Compound, Space group, Functional, Formation energy per atom [eV atom⁻¹]
TaAs2, "C2/m, no. 12", r2SCAN meta-GGA, -0.54